Computed values

Within r2SCAN+U+rVV10, KMn5Br12 (C2/m) is found to have an energy above the convex hull of 49 meV atom⁻¹, a N(EF) of 0.29 per eV per atom, an unenhanced Sommerfeld coefficient γ of 12.2 mJ/(mol K²) and a D_calc of 4.17 g cm⁻³.